NbAsO5 (C2/c); r2SCAN+rVV10; ΔHf -2.1 eV/atom
Dy₃O₄I (P4/mmm, #123); r2SCAN; volumetric mass density 7.89 g/cm³; energy above the convex hull of competing phases 119 meV per atom
CoHf₃Te (P2₁/m, #11); r2SCAN; ε′(633 nm) 4.9; optical dielectric constant (imaginary part, 633 nm) 20
Pd₂ScLi (P4/mmm, #123); r2SCAN; intraband plasma frequency 5.15 eV; vF,rms 7.04 ×10⁵ m/s; ρ·λ 14.0 ×10⁻¹⁶ Ω m²; min. plasma freq. 4.85 eV; largest principal value of ωp 5.72 eV; ρλ product along the best axis 10.8 ×10⁻¹⁶ Ω m²
Y5Au4Zn (P4/mmm); r2SCAN; reflectivity (450 nm) 36 %; reflectivity (550 nm) 42 %; reflectivity (633 nm) 47 %; reflectivity (650 nm) 49 %
MnBaBr₄ (I4₁/amd, #141); r2SCAN+U+rVV10; me* (DOS) 1.1 m_e; effective DOS Nc (T = 300 K) 2.9e+19 cm⁻³; energy separation to the next conduction band of the same spin 0.06 eV; hole effective mass 4.0 m_e; hole DOS mass mdh 10 m_e; valence band effective density of states Nv at room temperature 8.5e+20 cm⁻³
CsRb₂Hf₃Ge₃TaO₁₆ (Cmc2₁, #36); r2SCANh; volumetric mass density 4.55 g/cm³; energy above the convex hull of competing phases 37 meV per atom
ordered CuIn₁.₅Al₀.₅ (P4/mmm, #123); r2SCAN; ΔHf 0.0 eV/atom
Ta₇BiO₁₉ (P6₃22, #182); HSE06; high-frequency dielectric constant 5.02; n 2.24; optical anisotropy Δn 0.039; below-gap reflectance 0.146; electronic part of the polarisability (αel) 46.3 Å³ per formula unit
LuFrO₂ (P6₃/mmc, #194); r2SCAN; me* (DOS) 1.1 m_e; effective DOS Nc (T = 300 K) 2.9e+19 cm⁻³; energy distance from the lowest conduction band to the next 0.28 eV; hole effective mass 1.2 m_e; hole DOS mass mdh 1.4 m_e; valence band effective density of states Nv at room temperature 4.2e+19 cm⁻³
ordered Hf₀.₅Ti₀.₅Bi₂ (I422, #97); r2SCAN+rVV10; λ_dip (reflectance) 740 nm; reflectivity at the dip 57 %
RbVF₄·2H₂O (C2/c, #15), (10-1) surface plane, H termination above FHO, from the bulk band edges; HSE06; CBM depth below vacuum 1.9 eV
Al₃Ga₄Sr (P4/mmm, #123); r2SCAN; bulk modulus 60 GPa
NaBeSb (P63/mmc); r2SCAN + spin-orbit coupling (remark: The undoped crystal's own electrons and holes change the coefficient by 10 μV/K or more up to 10¹⁸ per cm³ at 900 K, and the second set's often at heavier doping and lower temperature too. Those values hang on the gap, and on giving electrons and holes the same relaxation time. r2SCAN usually makes a gap too narrow. HSE06 gives these bands a gap of 1.27 eV); undoped electrical conductivity over relaxation time along the a axis at 600 K 0.00074 ×10¹⁸ per Ω m s; undoped electrical conductivity over relaxation time along the a axis at 900 K 0.037 ×10¹⁸ per Ω m s; ratio of c-axis electrical conductivity to relaxation time at 900 K without doping 0.014 ×10¹⁸ per Ω m s
GaAs–GaP₁₋ₓSbₓ (x = 0.25) heterointerface on a (001) GaAs substrate; HSE06 + spin-orbit coupling; band offset VBM(GaAs) − VBM(GaP₀.₇₅Sb₀.₂₅) -0.074 eV; calculated band gap of GaAs 1.304 eV; calculated band gap of GaP₀.₇₅Sb₀.₂₅ 1.469 eV
NdKP₄O₁₂ (C2/c, #15); r2SCAN; hole effective mass along [001] 2.4 m_e